Simulation summary

r2SCAN meta-GGA gives MgAuZn (Imma) a conventional cell volume of 206.5 Å³ and a number of atoms in the cell of 12.